Simulation summary

| Compound | Symmetry | System | Method | Remark | Result |
|---|---|---|---|---|---|
| rhombohedral Ti2InN | R3m, no. 160 | - | HSE06 | - | density of states N(E) averaged over approximately E_F ± 0.2 eV 0.372 states/eV per atom; Fermi velocity averaged over the Fermi surface 4.859 10⁵ m/s |
| tetragonal FeCu2Ga4 | I4/mmm, no. 139 | -3% biaxial strain in the (100) plane | SG4 | - | density of states N(E) averaged over approximately E_F ± 0.2 eV 0.488 states/eV per atom; energy difference ΔE with respect to the unstrained lattice 21.74 meV atom⁻¹; average in-plane stress (tensile positive) -8.772 GPa |
| rhombohedral Sn3Si5 | R3m, no. 160 | at 2 GPa | BLYP | - | density of states N(E) averaged over approximately E_F ± 0.2 eV 0.032 states/eV per atom |
| tetragonal ZrPt6Ag | P4/mmm, no. 123 | +2.4% biaxial strain in the (001) plane | MS-PBEl | - | density of states N(E) averaged over approximately E_F ± 0.2 eV 0.892 states/eV per atom; energy difference ΔE with respect to the unstrained lattice 14.12 meV atom⁻¹; average in-plane stress (tensile positive) 5.759 GPa |
| trigonal NiAuAgIn2 | P3m1, no. 156 | - | PBEsol | - | density of states N(E) averaged over approximately E_F ± 0.2 eV 0.476 states/eV per atom |
| rhombohedral WAg5 | R32, no. 155 | - | LDA | - | density of states N(E) averaged over approximately E_F ± 0.2 eV 0.962 states/eV per atom |
| tetragonal LuScZnIn | I4/mmm, no. 139 | +1.5% biaxial strain in the (110) plane | HSE06 | - | density of states N(E) averaged over approximately E_F ± 0.2 eV 0.523 states/eV per atom; energy difference ΔE with respect to the unstrained lattice 2.588 meV atom⁻¹; average in-plane stress (tensile positive) 1.216 GPa |
| hexagonal LaCu3Al2 | P6/mmm, no. 191 | on the lattice of LaAg3Al2 | HSE06 | - | density of states N(E) averaged over approximately E_F ± 0.2 eV 0.547 states/eV per atom |
| orthorhombic InGa3As2Bi2 | Pmm2, no. 25 | - | N12 | - | density of states N(E) averaged over approximately E_F ± 0.2 eV 0.070 states/eV per atom |
| monoclinic Ru2Co3 | C2/m, no. 12 | - | HSE06 | - | density of states N(E) averaged over approximately E_F ± 0.2 eV 0.447 states/eV per atom; spin polarization near the Fermi level -27.15 %; highest spin magnetic moment among all atomic sites 2.174 Bohr magnetons |
| Hf4B3C | Pm-3m | - | MS2 | - | density of states N(E) averaged over approximately E_F ± 0.2 eV 0.459 states/eV per atom |
| Ca2Ru | Fm-3m | - | PBEsol | - | density of states N(E) averaged over approximately E_F ± 0.2 eV 0.923 states/eV per atom; Fermi velocity averaged over the Fermi surface 1.525 10⁵ m/s; Voigt–Reuss–Hill shear modulus 17.50 GPa; isotropic Young's modulus in the Voigt–Reuss–Hill (VRH) scheme 46.12 GPa; stiffness matrix element C11 90.43 GPa; stiffness matrix element C12 18.01 GPa |
| Sb2S | P4/nmm | - | optB88-vdW | - | density of states N(E) averaged over approximately E_F ± 0.2 eV 0.560 states/eV per atom |
| tetragonal Ti7Bi | I4/mmm, no. 139 | +3% biaxial strain in the (110) plane | LDA | doubtful: the average over energy may be far from the value at the Fermi level itself, and can even change the other way | density of states N(E) averaged over approximately E_F ± 0.2 eV 1.432 states/eV per atom |
| tetragonal W2NbAl5 | I4/mmm, no. 139 | - | LDA | - | density of states N(E) averaged over approximately E_F ± 0.2 eV 0.539 states/eV per atom |
| orthorhombic Ba3Sr2Ca (100) surface | Cmmm, no. 65 | 13.3 Å film | optB88-vdW | doubtful | density of states N(E) averaged over approximately E_F ± 0.2 eV 1.338 states/eV per atom |